DFT results

Within DFT (r2SCAN), Y₆Ni₂Te (Immm) is found to have a conventional cell volume (Z = 4) of 944.3 Å³.
Within revTPSS, rock salt PbTe is found to have a unit cell volume of 273.3 Å³, a number of atoms in the cell of 8 and a volume per atom of 34.16 Å³.
Within r²SCAN+rVV10, SiS2-type BeCl₂ is found to have a cell volume (12 atoms) of 260.0 Å³ and a volume per atom of 21.67 Å³.
Within DFT (r2SCAN), La3NbO7 (Cmcm) is found to have a volume of the unit cell of 657.2 Å³ and a number of atoms in the cell of 44.
Na₂SrPbBr₆ (R3) was studied in DFT (r2SCAN), where its unit-cell volume (hexagonal axes, Z = 3) equals 1009 Å³.
zinc-blende GeC (F-43m) was studied in hybrid DFT (HSE06), where its unit cell volume equals 94.88 Å³ and its number of formula units Z equals 4.
In₃P₂Sb (Cm) was studied in hybrid DFT (HSE06), where its volume of the unit cell equals 685.8 Å³ and its number of atoms in the cell equals 24.
antigorite (Mg₄₈Si₃₄O₈₅(OH)₆₂) was studied in r²SCAN+rVV10, where its cell volume (Z = 1) equals 2869 Å³.
Na₄Sn₂Si₃O₁₂ (R3̄c) was studied in DFT (r2SCAN), where its unit-cell volume (hexagonal axes, Z = 6) equals 1555 Å³.
SrSnF₆ (P312) was studied in WC, where its unit cell volume (8 atoms) equals 140.5 Å³.
Within MACE-MPA-0 (machine-learned potential), ZrHf5C6 (C2/m) is found to have a conventional cell volume of 304.3 Å³ and a number of atoms in the cell of 24.
Within RPBE, ordered W₀.₅Mo₀.₅ (R3̄m) is found to have a unit cell volume (hexagonal axes) of 99.49 Å³ and a number of atoms in the cell of 6.
Within DFT (PBEsol), trirutile CuTa₂O₆ is found to have a unit cell volume (18 atoms) of 204.3 Å³ and a volume per atom of 11.35 Å³.
Mo3SnS8 (P-6m2) was studied in GFN1-xTB (tight binding) (remark: doubtful: it relaxed to a cell whose proportions differ from the given one's by over 8%), where its cell volume (12 atoms) equals 210.1 Å³.
Nb₃N₂ (R3̄m) was studied in SevenNet-l3i5 (machine-learned potential), where its unit-cell volume (hexagonal axes) equals 190.4 Å³ and its number of formula units Z equals 3.
Within MACE-MPA-0 (machine-learned potential), FeAg₆Cu₂ (Fmmm) is found to have a conventional cell volume (36 atoms) of 581.6 Å³.